Computed values

[phonons alone in PBEsol, with the spins held in order, at 300 K] Fe6GaSi [R-3m]: phonon-limited resistivity at 300 K = 18.97 μΩ cm, phonon-limited mean free path of electrons at 300 K = 9.5 nm
[the Boltzmann equation for a metal (on r2SCAN's electron-phonon coupling, with PBEsol's spin-orbit correction)] Ni2ScSn2Ti [P-4m2], spin-orbit: if heavy: phonon-limited resistivity at 300 K = 74.17 μΩ cm, phonon-limited resistivity at 300 K along the best direction in r2SCAN, with any correction for spin-orbit coupling = 68.62 μΩ cm, ratio of the highest to the lowest resistivity by direction in r2SCAN, with any correction for spin-orbit coupling = 1.29, mean free path of electrons at 300 K in r2SCAN, with any correction for spin-orbit coupling = 3.2 nm, Drude lifetime of the electrons at 300 K in r2SCAN, with any correction for spin-orbit coupling = 9.7 fs, resistivity at 300 K of a square wire 8 nm wide in r2SCAN, with any correction for spin-orbit coupling = 90.0 μΩ cm
[phonons alone in r2SCAN, at 300 K] Ti2CH2 [P-3m1], spin-orbit: if heavy: phonon-limited resistivity at 300 K = 8.02 μΩ cm, mean free path of electrons at 300 K in r2SCAN, with any correction for spin-orbit coupling = 24.9 nm
[the Boltzmann equation for a metal (on r2SCAN's electron-phonon coupling, with PBEsol's spin-orbit correction)] MgPd2Sn [Fm-3m], spin-orbit: if heavy: phonon-limited resistivity at 300 K = 10.23 μΩ cm, phonon-limited resistivity at 300 K along the best direction in r2SCAN, with any correction for spin-orbit coupling = 10.23 μΩ cm, ratio of the highest to the lowest resistivity by direction in r2SCAN, with any correction for spin-orbit coupling = 1.00, mean free path of electrons at 300 K in r2SCAN, with any correction for spin-orbit coupling = 10.8 nm, Drude lifetime of the electrons at 300 K in r2SCAN, with any correction for spin-orbit coupling = 8.4 fs, resistivity at 300 K of a square wire 8 nm wide in r2SCAN, with any correction for spin-orbit coupling = 23.8 μΩ cm
[phonons alone in PBEsol, with the spins held in order, at 300 K] Gd2Mn2Ni5Cu3 [Cmcm]: phonon-limited resistivity at 300 K = 26.47 μΩ cm, phonon-limited mean free path of electrons at 300 K = 11.0 nm